DFT results

| crystal | space group | theory | remark | result |
|---|---|---|---|---|
| tetragonal Ni4PtCo4 | I4/mmm, #139 | GAM | - | net magnetic moment 10.34 μB per formula unit |
| tetragonal Rh3Mn2Mg | P4/mmm, #123 | r²SCAN+rVV10 | other calculations of this phase find no net moment | total magnetic moment per formula unit 8.09 μ_B |
| monoclinic AuBiBaO2 | P2_1/m, #11 | r²SCAN+rVV10 | - | net moment 0.00 μB/formula unit |
| orthorhombic Ag3Pd4Ni | Fmmm, #69 | GGA-PBEsol | another spin order may be lower | total magnetic moment per formula unit 0.92 μB |
| CsMo3O8 | P-3m1 | r²SCAN+U | - | magnetic moment 0.00 μB/formula unit |
| rhombohedral Zn2Cd2KP3 | R-3m, #166 | r²SCAN | - | magnetic moment per formula unit 0.00 μB |
| hexagonal VW2N3 | P-6, #174 | optB88-vdW | doubtful; another spin order may be lower | magnetic moment per formula unit 0.62 μB |
| rhombohedral UHSI | R3m, #160 | r²SCAN+rVV10 | - | total magnetic moment 2.0 μB per formula unit |
| monoclinic UIn2KBr8 | P2/m, #10 | r²SCAN+rVV10 | - | total spin moment 0.00 μB/formula unit |
| Sr3Hg8Tl3Te2 | R-3m | r²SCAN+rVV10 | - | total magnetic moment 0.00 μB/formula unit |
| trigonal InTi2O | P-3m1, #164 | r²SCAN | - | total spin moment 0.00 μB per formula unit |
| scheelite-type silver periodate | - | r²SCAN | - | total spin moment per formula unit 0.00 μB |
| rhombohedral Ni3CaSiGe3O12 | R-3, #148 | LDA+U | another spin order may be lower | magnetic moment per formula unit 6.0 μB |
| monoclinic WTa2TiTl2O11 | C2/c, #15 | r²SCAN | - | magnetic moment 0.00 μB/formula unit |
| monoclinic ThBaF6 | C2, #5 | r²SCAN | - | net moment per formula unit 0.00 μB |
| orthorhombic BiBaK | Pnma, #62 | r²SCAN+rVV10 | - | total spin moment 0.00 μB per formula unit |
| GaAsCl | P-3m1 | r²SCAN+rVV10 | - | magnetic moment 0.00 μB/formula unit |
| tetragonal In2Co2Ir2ZrHf | P-4m2, #115 | MGGAC | another spin order may be lower | magnetic moment 2.02 μB/formula unit |
| hexagonal PtLuP | P-6m2, #187 | r²SCAN | - | magnetic moment 0.00 μB/formula unit |
| monoclinic Ti2CrF9 | C2, #5 | r²SCAN+U | - | total spin moment 1.00 μB per formula unit |
| rhombohedral Mn2MgC | R3m, #160 | WC | another spin order may be lower | total spin moment 4.00 μB/formula unit |
| tetragonal MnAuSb | I-4m2, #119 | SCAN | - | total magnetic moment per formula unit 0.00 μ_B |
| orthorhombic germanium selenide | Cmcm, #63 | rev-vdW-DF2 | - | total spin moment per formula unit 0.00 μB |
| tetragonal In2AgMnTe4 | I-42m, #121 | HSE06 | another spin order may be lower | net magnetic moment 4.22 μB/formula unit |